Simulation summary

K₃TaS₄ (space group Pnma, No. 62) | r2SCAN+rVV10 | magnetic moment 0.00 μB/formula unit